| formula | space group | system | functional | remark | result |
|---|---|---|---|---|---|
| K2ZnGeTe4 | I-42m | neutral Te vacancy, Te-rich | r2SCAN+rVV10 | - | formation energy E_f 1.5 eV |
| CsOsF6 | R-3m, No. 166 | - | SevenNet-l3i5 (machine-learned potential) | - | heat of formation -2.2 eV atom⁻¹ |
| Cd2SeS | I-42d, No. 122 | holes | r2SCAN+SOC | - | thermopower at 600 K for a doping level of 1e+18 cm⁻³ 646 μV K⁻¹; thermopower at 600 K for a doping level of 1e+19 cm⁻³ 449 μV K⁻¹; thermopower at 600 K for a doping level of 1e+20 cm⁻³ 260 μV K⁻¹; thermopower at 600 K for a doping level of 1e+21 cm⁻³ 116 μV K⁻¹ |
| AgZnVS2O2 | C2, No. 5 | - | PBEsol | - | calculated Eg 1.1 eV |
| Mg2ScSbO6 | R3 | (10-14) surface | r²SCAN | may be polar | surface energy γ 1.8 J m-2 |
| Ga2GeSe6 | C2/c | - | r2SCAN+rVV10 | - | E_above_hull 84 meV per atom; cohesion energy 3.33 eV atom⁻¹; ρ_calc 4.49 g/cm³ |
| BaAg2SnTe4 | I-42m, No. 121 | - | r2SCAN+rVV10 | without spin-orbit coupling | calculated Eg 0.0 eV |
| LaRu2Sb2 | P4/nmm, No. 129 | - | r²SCAN | - | reflectivity at 450 nm 38 %; reflectivity at 550 nm 48 %; reflectivity at 633 nm 51 %; reflectivity at 650 nm 52 % |